{"formula": "LaSiP3", "sg": "P2_1/c, #14", "xc": "HSE06 with spin–orbit coupling", "intrinsic Seebeck coefficient at 900 K [μV K⁻¹]": -168}
{"formula": "ZrHf3SeTe7", "sg": "Cm, #8", "xc": "r2SCAN+rVV10", "remark": "doubtful: it includes the strain energy of another functional's geometry", "heat of formation [eV/atom]": -1.1}
{"formula": "RhSc6Se2", "sg": "P-62m, #189", "xc": "DFT (r2SCAN)", "density ρ [g/cm^3]": 4.89}
{"formula": "TiYS3", "sg": "Pnma, #62", "xc": "hybrid DFT (HSE06)", "size of the largest magnetic moment inside any titanium atomic sphere [μB]": 0.79}